Q: What does PBEsol+DMFT give for C10H12Br2CuN4O2 in P-1, no. 2 (under an applied pressure of 1 GPa)?
A: The γel is 18.60 mJ/(mol K²).

Q: What does PBEsol+DMFT give for Ir2Co in P-3m1, no. 164?
A: The γel is 18.387 mJ/(mol K²).

Task: estimate the PBEsol+DMFT result for C14 Laves phase Cr2Ti ((0001) plane strained biaxially by -3%).
Answer: γel 6.474 mJ/(mol K²)

Q: What does PBEsol+DMFT give for GaNb4C2 in R-3m, no. 166?
A: The γel is 8.386 mJ/(mol K²).